Computed values

DFT (r2SCAN) predicts that Ge3 Ti13 [Pmm2, No. 25] has a conventional cell volume (Z = 1) of 262.4 Å³.

hybrid DFT (HSE06) predicts that GdTeF [P4/nmm] has a conventional cell volume of 127.2 Å³ and a number of formula units Z of 2.

HSE06+D3(BJ) gives Br3 I1 O1 Rb1 Ta1 [P1, No. 1] a conventional cell volume of 200.7 Å³, a number of atoms in the cell of 7 and a volume per atom of 28.67 Å³.

DFT (r2SCAN) predicts that Al7 Ni4 Se2 [P-3m1, No. 164] has a conventional cell volume (Z = 2) of 430.6 Å³.

DFT-PBEsol predicts that AlTaO4 [I41md] has a conventional cell volume (Z = 4) of 248.0 Å³.

DFT-PBEsol gives O9 Pb2 Sn1 Zr3 [Cmmm, No. 65] a conventional cell volume of 425.8 Å³ and a number of formula units Z of 2.

PET-OMat-S (machine-learned potential) predicts that Co2 Ga1 V1 [Pm-3m, No. 221] has a conventional cell volume (Z = 4) of 193.9 Å³.

r²SCAN+rVV10 predicts that As2 Cd1 K6 Se1 [R-3m, No. 166] has a conventional cell volume (hexagonal axes) of 1122 Å³, a number of formula units Z of 3 and a volume per atom of 37.39 Å³.